tetragonal TlSrLaCuO5 [P4mm, tetragonal] | r2SCAN meta-GGA | Neel temperature 249 K | mean field temperature 428 K | Curie Weiss temperature -270 K | magnon bandwidth 506 meV | fastest magnon speed 160 km/s | slowest magnon speed 34 km/s